Compound; Space group; Theory; avg. imaginary dielectric constant from band-to-band transitions (800–2500 nm); Average C_abs/V of a small sphere in water (λ = 700–1350 nm) [μm² per μm³]; Average C_abs/V of a small sphere in water (λ = 400–700 nm) [μm² per μm³]
DyNi4In; F-43m, #216; r²SCAN; 53.7; 4.2; 20.3
YCoAl2; Cmcm, #63; r²SCAN; 28.0; 6.1; 16.5
Na4CaPd; Cmcm, #63; r²SCAN; 14.5; 4.3; 88.9